SiGe(110)/MgTiO3(01-12) by r2SCAN+rVV10 => ideal work of separation 1.18 J/m2, shortest distance across the interface 1.67 Å, dipole-induced potential shift at the interface 1.69 eV
tetragonal YSi2(001)/CaHI(001) by r2SCAN+rVV10 (remark: this method failed a lab check: work of separation) => ideal work of separation 0.36 J/m2
Pt6Si5(001)/α-W(110) by r2SCAN+rVV10 => ideal work of separation 4.47 J/m2, shortest distance across the interface 2.57 Å, contact potential difference (CPD) 0.243 eV
Fm-3m CaF2(111) on P-3m1 CaMg2As2(0001) by r2SCAN+rVV10 => ideal work of separation 0.423 J/m2, shortest distance across the interface 2.10 Å, dipole-induced potential shift at the interface -0.966 eV
R-3m Sb2Te3(0001) on I4/mmm Ba4As2O(001) by r2SCAN+rVV10 => ideal work of separation 0.46 J/m2, shortest distance across the interface 3.52 Å, dipole-induced potential shift at the interface 0.88 eV
PtSe2(0001)/Cu(111), lattice match 2 by r2SCAN+rVV10 => ideal work of separation 1.39 J/m2, shortest distance across the interface 2.33 Å, contact potential difference (CPD) 0.0843 eV
Fm-3m NdSe(100) on Ia-3 Sc2O3(100) by r2SCAN+rVV10 (remark: this method failed a lab check: work of separation) => ideal work of separation 1.49 J/m2
Fm-3m Pt(100) on I4/mcm BaTe2(100) by r2SCAN+rVV10 (remark: this method failed a lab check: work of separation) => ideal work of separation 2.20 J/m2
Bi(0001)/Mo2C(010) by r2SCAN+rVV10 => ideal work of separation 2.00 J/m2, shortest distance across the interface 2.47 Å, contact potential difference (CPD) -0.13 eV
Sr2Nb5O9(001)/ZnSnP2(100) by r2SCAN+rVV10 (remark: this method failed a lab check: work of separation) => ideal work of separation 1.07 J/m2
TiN(100)/Au(100), lattice match 3 by r2SCAN+rVV10 => ideal work of separation 1.70 J/m2, shortest distance across the interface 2.64 Å, contact potential difference (CPD) -2.36 eV
ZnAs(010)/Ga2AsP(100) [zincblende (110)] by r2SCAN+rVV10 => ideal work of separation 1.12 J/m2, shortest distance across the interface 2.31 Å, dipole-induced potential shift at the interface -0.33 eV
PbS(100)/InP(100) by r2SCAN+rVV10 => ideal work of separation 0.795 J/m2, shortest distance across the interface 2.76 Å, dipole-induced potential shift at the interface -0.544 eV
ilmenite-type CaSnO3(0001)/TiO2(101) [P42/mnm] by r2SCAN+rVV10 => ideal work of separation 0.683 J/m2, shortest distance across the interface 2.46 Å, dipole-induced potential shift at the interface -1.05 eV
YGa2(10-11)/MgCN2(01-12) by r2SCAN+rVV10 (remark: this method failed a lab check: work of separation) => ideal work of separation 0.561 J/m2
Pb2ZrTiO6(110) [perovskite (100)]/Cu2ZnSnSe4(100) by r2SCAN+rVV10 => ideal work of separation 0.34 J/m2, shortest distance across the interface 2.93 Å, dipole-induced potential shift at the interface 0.60 eV
Cu3Sn(100)/MnPd(101) by r2SCAN+rVV10 => ideal work of separation 2.84 J/m2, shortest distance across the interface 2.68 Å, contact potential difference (CPD) -0.04 eV
Mo(100)/ZnO(10-10) by r2SCAN+rVV10 (remark: this method failed a lab check: work of separation) => ideal work of separation 2.47 J/m2
Pnma Ca2Sn(001) on Pca21 HfO2(100) by r2SCAN+rVV10 => ideal work of separation 1.23 J/m2, shortest distance across the interface 2.24 Å, dipole-induced potential shift at the interface -0.934 eV
Ca(111) on C-ended WC(0001) (tungsten carbide structure) by r2SCAN+rVV10 => ideal work of separation 3.92 J/m2, work of adhesion (limited to the metal's work of cohesion) 1.12 J/m2, Young contact angle θY 0 degrees, vertical distance across the interface 1.63 Å
BaZnF4(010)/HfSiO4(100) by r2SCAN+rVV10 => ideal work of separation 0.925 J/m2, shortest distance across the interface 2.16 Å, dipole-induced potential shift at the interface -1.44 eV
SnS(100)/ScPdSb(110) by r2SCAN+rVV10 => ideal work of separation 0.99 J/m2, shortest distance across the interface 2.63 Å, dipole-induced potential shift at the interface -0.26 eV
YPt3(111)/Ta2Si(112) by r2SCAN+rVV10 => ideal work of separation 4.13 J/m2, shortest distance across the interface 2.48 Å, contact potential difference (CPD) 0.28 eV
LaYO3(100)/hexagonal MoTe2(0001), lattice match 2 by r2SCAN+rVV10 => ideal work of separation 0.457 J/m2, shortest distance across the interface 3.16 Å, dipole-induced potential shift at the interface -0.216 eV
trigonal La2O3(01-11)/Ac2O3(01-11) by r2SCAN+rVV10 => ideal work of separation 1.87 J/m2, shortest distance across the interface 2.37 Å, dipole-induced potential shift at the interface 0.05 eV
Fm-3m Al(100) on Fdd2 TiP2S6(100) by r2SCAN+rVV10 (remark: this method failed a lab check: work of separation) => ideal work of separation 0.915 J/m2
Te(10-10)/TiO2(110) [P42/mnm], lattice match 2 by r2SCAN+rVV10 => ideal work of separation 0.262 J/m2, shortest distance across the interface 2.85 Å, dipole-induced potential shift at the interface -0.546 eV
ScSb(100)/Hf(0001) by r2SCAN+rVV10 => ideal work of separation 2.45 J/m2, shortest distance across the interface 2.85 Å, contact potential difference (CPD) -0.34 eV
KCl(100)/CuGaS2(110), lattice match 2 by r2SCAN+rVV10 => ideal work of separation 0.252 J/m2, shortest distance across the interface 2.42 Å, dipole-induced potential shift at the interface -1.79 eV
B-ended aluminium diboride-type VB2(0001)/Cd(0001) interface by r2SCAN+rVV10 => ideal work of separation 1.57 J/m2, work of adhesion (limited to the metal's work of cohesion) 0.92 J/m2, Young contact angle θY 0 degrees, vertical distance across the interface 2.45 Å
PtSe2(0001)/BeTe(110) by r2SCAN+rVV10 (remark: this method failed a lab check: work of separation) => ideal work of separation 0.229 J/m2
rock salt-type MgO(110)/Cr(110) interface by r2SCAN+rVV10 (remark: this method failed a lab check: a work of adhesion's change between two substrates) => ideal work of separation 2.46 J/m2, work of adhesion (limited to the metal's work of cohesion) 2.46 J/m2, Young contact angle θY 102 degrees